First-principles data

At the r2SCAN+rVV10 level, La₂O₂Cl in I4/mmm shows a cell volume (Z = 4) of 446.2 Å³ and a volume per atom of 22.31 Å³.
According to GGA-PBE, IrSn₂ in Fm-3m has a cell volume of 266.3 Å³, a number of formula units Z of 4 and a volume per atom of 22.19 Å³.
At the GGA-PBEsol level, ZrIrNi₂Si₄ in Pm shows a cell volume (16 atoms) of 223.0 Å³ and a volume per atom of 13.94 Å³.
According to PET-MAD-S 1.6 (machine-learned potential), WTeCrO₉ in P3m1 has a cell volume (Z = 1) of 155.3 Å³.